At the DFT (r2SCAN) level, cubic NaCaHfNbO6 (F-43m) (on the lattice of NaSrHfNbO6) shows an average nearest-neighbor distance of 2.160 Å and a mean distance between the calcium site and the 12 closest atoms of 2.851 Å.
According to DFT (r2SCAN), the (001) surface of Mg5Au6Ga (Immm) (13.9 Å film) has an average nearest-neighbor distance of 2.770 Å, a slab thickness between the outermost nuclei of 11.77 Å and a shortest interatomic distance of 2.727 Å.
According to DFT (r2SCAN), the (111) surface of cubic Ti3Te (titanium telluride) (Pm-3m) (9.4 Å film) has an average nearest-neighbor distance of 2.787 Å, a slab thickness between the outermost nuclei of 7.658 Å and a shortest interatomic distance of 2.741 Å.
According to DFT-PBEsol, the (010) surface of orthorhombic VNiSi (vanadium nickel silicide) (Pnma) (7.0 Å film) has an average nearest-neighbor distance of 2.301 Å, a slab thickness between the outermost nuclei of 5.562 Å and a shortest interatomic distance of 2.196 Å.
According to DFT (r2SCAN), orthorhombic Ti-Mo-Ru compound TiMoRu2 (Cmcm) (on the lattice of TiTaRu2) has an average nearest-neighbor distance of 2.615 Å and a mean distance between the molybdenum site and the 8 closest atoms of 2.736 Å.
According to hybrid DFT (HSE06), Pb2RuBiO6 (Fm-3m) (on the lattice of Ba2RuBiO6) has an average nearest-neighbor distance of 2.189 Å and a mean distance between the lead site and the 12 closest atoms of 2.997 Å.
At the DFT (r2SCAN) level, the (0001) surface of trigonal Ir-In compound Ir2In3 (P-3m1) (11.0 Å film) shows an average nearest-neighbor distance of 2.740 Å, a slab thickness between the outermost nuclei of 9.411 Å and a shortest interatomic distance of 2.720 Å.
At the DFT (r2SCAN) level, orthorhombic Ni-In compound Ni5In2 (Cccm) (+3% biaxial strain in the (001) plane, other dimensions held) shows an average nearest-neighbor distance of 2.519 Å, a minimum first-shell distance around In of 2.644 Å and a distance from indium to the furthest atom in its first coordination sphere of 2.814 Å.
According to DFT-PBEsol, rhombohedral CoPtF6 (cobalt platinum fluoride) (R-3) (remark: doubtful) has an average nearest-neighbor distance of 1.968 Å.
At the DFT (r2SCAN) level, the (110) surface of tetragonal ordered Cs0.8K0.2Au (P4/mmm) (11.7 Å film) shows an average nearest-neighbor distance of 3.495 Å, a slab thickness between the outermost nuclei of 9.197 Å and a shortest interatomic distance of 3.032 Å.
At the DFT (r2SCAN) level, monoclinic Cd3Al2P4 (cadmium aluminum phosphide) (C2/c) (on the lattice of Ca3Al2P4) shows an average nearest-neighbor distance of 2.479 Å and an average distance from the Cd site to its first coordination shell of 3.141 Å.
At the DFT (r2SCAN) level, the (11-20) surface of hexagonal Ti2CSb (P6_3/mmc) (8.0 Å film) shows an average nearest-neighbor distance of 2.249 Å, a slab thickness between the outermost nuclei of 7.480 Å and a shortest interatomic distance of 2.025 Å.
At the DFT (r2SCAN) level, orthorhombic La-Cu-Sn compound La2CuSn6 (Amm2) (+3% biaxial strain in the (001) plane, other dimensions held) shows an average nearest-neighbor distance of 2.886 Å, a minimum first-shell distance around Cu of 2.538 Å and a distance from copper to the furthest atom in its first coordination sphere of 2.669 Å.
At the DFT (r2SCAN) level, the (110) surface of monoclinic Rb2NbF2Br4 (C2/m) (5.9 Å film) shows an average nearest-neighbor distance of 2.458 Å, a slab thickness between the outermost nuclei of 3.670 Å and a shortest interatomic distance of 1.925 Å.
According to DFT (r2SCAN), Zn2GaAl3O8 (Cm) (on the lattice of Zn2InAl3O8) has an average nearest-neighbor distance of 1.924 Å and a mean distance between the gallium site and the 6 closest atoms of 2.082 Å.
According to DFT (r2SCAN), Li2MgSnS4 (P2/m) (on the lattice of Li2MgSnSe4) has an average nearest-neighbor distance of 2.664 Å and a mean distance between the sulfur site and the 6 closest atoms of 2.764 Å.